Simulation summary

Q: What does r2SCAN meta-GGA give for ordered Cd0.5Zn0.5S in P-4m2, No. 115?
A: The phonon entropy at 50 K is 9.2 J/(mol K), the phonon entropy at 100 K is 23.8 J/(mol K), the phonon entropy at 200 K is 48.2 J/(mol K), the phonon entropy at 298 K is 65.6 J/(mol K), the phonon entropy at 600 K is 99.0 J/(mol K) and the phonon entropy at 1000 K is 124.0 J/(mol K).

Q: What does r²SCAN+U give for Li2CoCl4 in P2/m, No. 10?
A: The phonon entropy at 50 K is 16.8 J/(mol K), the phonon entropy at 100 K is 63.7 J/(mol K), the phonon entropy at 200 K is 151.9 J/(mol K), the phonon entropy at 298 K is 214.9 J/(mol K), the phonon entropy at 600 K is 331.8 J/(mol K) and the phonon entropy at 1000 K is 420.0 J/(mol K).

Q: What does a learned potential, harmonic, on a structure that the potential relaxed and DFT didn't give for Sr7Mg5Cd12As16 in C2/m, No. 12 (element: Mg)?
A: The highest Γ-point phonon frequency without LO-TO splitting (machine-learning potential) is 266 1/cm, the MLIP-predicted frequency of the softest cell-doubling mode (negative for an unstable mode) is 16 1/cm, the MLIP maximum phonon frequency is 271 1/cm, the average phonon frequency from a machine-learning interatomic potential is 134 1/cm, the S_vib (298 K, MLIP) is 1568 J/(mol K) and the average vibrational frequency of Mg from a machine-learning potential is 193 1/cm.

Q: What does r2SCAN meta-GGA give for CuNi2S4 in Fd-3m?
A: The formation energy relative to the convex hull is 0.0 meV atom⁻¹, the cohesive energy of the solid is 4.01 eV/atom, the Fermi-level density of states is 0.41 per eV per atom, the unenhanced Sommerfeld coefficient γ is 6.72 mJ/(mol K²) and the density is 4.72 g/cm3.
When it is measured, the density is 4.76 g/cm³ (fletcherite).

Q: What does r2SCAN meta-GGA give for ordered Si0.5Sn0.5 in Pnnm, No. 58?
A: The softest optical mode frequency at q = 0 (negative if unstable) is 53.12 1/cm, the direction-averaged CLTE at 300 K is 4.550 ppm/°C, the Grüneisen γ(300 K) is 0.637, the constant-pressure heat capacity at 300 K is 22.28 J/(mol K) and the absolute entropy at 298.15 K is 30.42 J/(mol K).

Task: estimate the r²SCAN+rVV10 result for amorphous Si52Al28P20 oxide (remark: a learned potential made the glass).
Answer: vibrational contribution to the entropy at 300 K 1.73 k_B per atom and ZPE 103 meV atom⁻¹

Q: What does r2SCAN meta-GGA give for Ca2PuTiN4 in P2/m?
A: The formation energy relative to the convex hull is 73 meV atom⁻¹, the cohesive energy of the solid is 5.38 eV/atom, the Fermi-level density of states is 0.07 per eV per atom, the unenhanced Sommerfeld coefficient γ is 1.20 mJ/(mol K²), the density is 6.72 g/cm3 and the SOC-corrected formation energy is -1.498 eV/atom.

Task: estimate the r²SCAN+U result for CaTi2O4 in Cmcm, No. 63.
Answer: phonon entropy at 50 K 2.8 J/(mol K), phonon entropy at 100 K 18.9 J/(mol K), phonon entropy at 200 K 69.3 J/(mol K), phonon entropy at 298 K 117.6 J/(mol K), phonon entropy at 600 K 223.3 J/(mol K) and phonon entropy at 1000 K 308.7 J/(mol K)

Task: estimate the r2SCAN meta-GGA result for LaPd2BiSb in P4/nmm, No. 129.
Answer: formation energy relative to the convex hull 20 meV atom⁻¹, cohesive energy of the solid 4.25 eV/atom, Fermi-level density of states 0.50 per eV per atom, unenhanced Sommerfeld coefficient γ 5.85 mJ/(mol K²), density 9.47 g/cm3 and SOC-corrected formation energy -0.837 eV/atom

Q: What does PBEsol+DMFT at 600 K with a fixed double counting give for V6PS in Pm-3, No. 200 (double counting: fixed, bands: pbesol, kelvin: 600)?
A: The magnetic-ion PDOS normalized to the total DOS at the poorer DMFT gap edge (0 when the gap is absent or determined by a wide band) is 0.00 % and the electronic heat capacity coefficient by DMFT is 11.2 mJ/(mol K²).

Q: What does PBEsol+DMFT give for MoAl5 in P6_322, No. 182?
A: The Sommerfeld constant is 2.604 mJ/(mol K²).

Q: What does PBEsol+DMFT give for the (110) surface of Nb5W4Mo in P4/mmm (4.5 Å film)?
A: The Sommerfeld constant is 44.31 mJ/(mol K²).

Q: What does r²SCAN+U give for BaLa7Mn8O24 in Pm-3m, No. 221?
A: The formation energy relative to the convex hull is 21 meV atom⁻¹, the Fermi-level density of states is 0.07 per eV per atom, the unenhanced Sommerfeld coefficient γ is 7.2 mJ/(mol K²) and the density is 6.73 g/cm3.

Task: estimate the r2SCAN meta-GGA result for Dy3CuSiS7 in P63.
Answer: phonon entropy at 50 K 36 J/(mol K), phonon entropy at 100 K 113 J/(mol K), phonon entropy at 200 K 251 J/(mol K), phonon entropy at 298 K 352 J/(mol K), phonon entropy at 600 K 548 J/(mol K) and phonon entropy at 1000 K 698 J/(mol K)

Q: What does r2SCAN meta-GGA give for LaTaSn in P4/nmm, No. 129?
A: The formation energy relative to the convex hull is 224 meV atom⁻¹, the cohesive energy of the solid is 5.44 eV/atom, the Fermi-level density of states is 0.39 per eV per atom, the unenhanced Sommerfeld coefficient γ is 2.79 mJ/(mol K²), the density is 9.16 g/cm3 and the SOC-corrected formation energy is -0.396 eV/atom.

Task: estimate the PBEsol+DMFT result for WC-type niobium mononitride (NbN) in P-6m2, No. 187 (+3.6% shear strain between [11-20] and [0001]).
Answer: Sommerfeld constant 0.268 mJ/(mol K²)
Experiment gives unstrained NbN (phase not stated) a Sommerfeld coefficient of 2.6 mJ/(mol K²) (low-temperature specific heat).

Task: estimate the r2SCAN meta-GGA result for ScRhCuZn in F-43m.
Answer: formation energy relative to the convex hull 107 meV atom⁻¹, cohesive energy of the solid 4.21 eV/atom, Fermi-level density of states 0.57 per eV per atom, unenhanced Sommerfeld coefficient γ 5.36 mJ/(mol K²) and density 7.80 g/cm3

Task: estimate the r2SCAN meta-GGA result for Mg4CuAu3 in R-3m, No. 166.
Answer: formation energy relative to the convex hull 22 meV atom⁻¹, cohesive energy of the solid 3.11 eV/atom, Fermi-level density of states 0.28 per eV per atom, unenhanced Sommerfeld coefficient γ 5.20 mJ/(mol K²), density 9.20 g/cm3 and SOC-corrected formation energy -0.489 eV/atom

Q: What does r²SCAN+rVV10 give for Ba3Cu2Sb4 in C2/m, No. 12?
A: The formation energy relative to the convex hull is 89 meV atom⁻¹, the cohesive energy of the solid is 3.68 eV/atom, the Fermi-level density of states is 0.43 per eV per atom, the unenhanced Sommerfeld coefficient γ is 9.18 mJ/(mol K²), the density is 5.85 g/cm3 and the SOC-corrected formation energy is -0.782 eV/atom.

Task: estimate the PBEsol+DMFT result for the (11-20) surface plane of MoRu2Co in P-6m2, No. 187 (4.0 Å film).
Answer: Sommerfeld constant 53.64 mJ/(mol K²)

Task: estimate the r2SCAN meta-GGA result for Ta4NbGe3 in I4/mcm, No. 140.
Answer: formation energy relative to the convex hull 29 meV atom⁻¹, cohesive energy of the solid 6.65 eV/atom, Fermi-level density of states 0.42 per eV per atom, unenhanced Sommerfeld coefficient γ 8.00 mJ/(mol K²), density 13.03 g/cm3 and SOC-corrected formation energy -0.428 eV/atom

Q: What does r2SCAN meta-GGA give for PdSnS in P2_13, No. 198?
A: The phonon entropy at 50 K is 8.7 J/(mol K), the phonon entropy at 100 K is 30.6 J/(mol K), the phonon entropy at 200 K is 69.0 J/(mol K), the phonon entropy at 298 K is 95.7 J/(mol K), the phonon entropy at 600 K is 146.1 J/(mol K) and the phonon entropy at 1000 K is 183.9 J/(mol K).

Task: estimate the PBEsol+DMFT at 600 K with a fixed double counting result for Ti2Co3CuGa2 in P4/nmm, No. 129 (double counting: fixed, bands: pbesol, kelvin: 600).
Answer: magnetic-ion PDOS normalized to the total DOS at the poorer DMFT gap edge (0 when the gap is absent or determined by a wide band) 0.00 % and electronic heat capacity coefficient by DMFT 24.8 mJ/(mol K²)

Task: estimate the r2SCAN meta-GGA result for Y5P4S in I4/m, No. 87.
Answer: formation energy relative to the convex hull 0.0 meV atom⁻¹, cohesive energy of the solid 5.72 eV/atom, Fermi-level density of states 0.18 per eV per atom, unenhanced Sommerfeld coefficient γ 4.2 mJ/(mol K²) and density 4.42 g/cm3